crystal & space group & method & result \\
\hline
Hf4CuN2S & P-6m2 & PBEsol & cell volume V 114.2 Å³; number of atoms in the cell 8 \\
Sr2CuAuAs2 & Pmm2, orthorhombic & r²SCAN+rVV10 & unit cell volume (Z = 1) 140.2 Å³; volume per atom 23.36 Å³ \\
Sr3MoO6 & R-3, rhombohedral & r2SCAN & unit cell volume (hexagonal axes, 60 atoms) 955.8 Å³; volume per atom 15.93 Å³ \\
TiZrS3Se & Cm, monoclinic & optPBE-vdW & unit cell volume 271.2 Å³; number of formula units Z 2 \\
BaY2O4 & Pnma, orthorhombic & r2SCAN & conventional cell volume (28 atoms) 436.2 Å³ \\
YAsSe & P4/nmm, tetragonal & r2SCAN & unit cell volume (Z = 2) 133.7 Å³ \\
YNi2Ge2 & I4/mmm, tetragonal & PBEsol & cell volume (Z = 2) 156.2 Å³; volume per atom 15.62 Å³ \\
Ba3FeRuO7 & I4mm, tetragonal & r2SCAN & conventional cell volume (24 atoms) 348.7 Å³; volume per atom 14.53 Å³ \\
Ca3P2 & P-3m1, trigonal & PBEsol & unit cell volume (Z = 1) 126.2 Å³ \\
BiRuTe & P21/c & r2SCAN & unit cell volume (Z = 4) 283.2 Å³; volume per atom 23.60 Å³ \\
Ti2Rh5Sn & Pbam & r2SCAN & unit-cell volume 236.2 Å³; number of formula units Z 2; volume per atom 14.76 Å³ \\
altaite (PbTe) & - & PBEsol & conventional cell volume (Z = 4) 266.4 Å³ \\
Ti21W2O48 & Pmm2, orthorhombic & r2SCAN & unit-cell volume 757.6 Å³; number of atoms in the cell 71 \\
MgNb2O4 & Pnnm, orthorhombic & PBE & unit cell volume (14 atoms) 159.5 Å³ \\
Pr3Bi2Te & C2/c, monoclinic & r²SCAN+rVV10 & unit cell volume 815.5 Å³; number of atoms in the cell 24 \\
Sr4Ti4O11 & Amm2 & r2SCAN & volume of the conventional unit cell 479.6 Å³; number of formula units Z 2 \\
AsF3 & Ama2, orthorhombic & LDA & volume of the conventional unit cell 217.5 Å³; number of formula units Z 4 \\
Ba2AlTaO6 & P4/mmm & LDA & unit cell volume 125.4 Å³; number of formula units Z 1; volume per atom 12.54 Å³ \\
Sc3CoCu2 & P4/mmm & PBEsol & unit cell volume 95.25 Å³; number of formula units Z 1 \\
Au4InP & F-43m & PBEsol & cell volume V (Z = 4) 461.1 Å³; volume per atom 19.21 Å³ \\
CoNi2Al4 & C2/m, monoclinic & r2SCAN & cell volume (14 atoms) 179.0 Å³; volume per atom 12.79 Å³ \\
ordered Rb0.5Na0.5TaO3 & Fm-3m, cubic & r2SCAN & unit cell volume (40 atoms) 510.3 Å³; volume per atom 12.76 Å³ \\
TaSnS4 & P-6m2, hexagonal & rev-vdW-DF2 & cell volume 126.0 Å³; number of formula units Z 1 \\
GaScBN3 & P3m1, trigonal & SevenNet-l3i5 (machine-learned potential) & unit cell volume (Z = 2) 129.9 Å³; volume per atom 10.83 Å³ \\
SrPbHf2O6 & Imm2, orthorhombic & LDA & unit-cell volume (20 atoms) 265.6 Å³ \\
LaFeAl4 & Pmma, orthorhombic & PBEsol & unit cell volume (Z = 2) 214.3 Å³; volume per atom 17.86 Å³ \\
Ba2Bi3 & C2/m, monoclinic & PBEsol & unit cell volume (Z = 2) 375.6 Å³ \\
SiGe & P-4m2 & PBEsol & unit cell volume 170.2 Å³; number of formula units Z 4 \\
ordered Mg0.5Zn0.5O & P3m1, trigonal & PBE & unit cell volume 49.11 Å³; number of atoms in the cell 4 \\
VCrGaC & P63mc, hexagonal & r2SCAN & volume of the conventional unit cell 93.60 Å³; number of atoms in the cell 8 \\
ZrNi4Te & F-43m, cubic & r2SCAN & cell volume 333.4 Å³; number of atoms in the cell 24 \\
ordered Cd0.4Hg0.4Zn0.2Te & R3m, rhombohedral & SevenNet-0 (machine-learned potential) & unit cell volume (hexagonal axes, 30 atoms) 1055 Å³ \\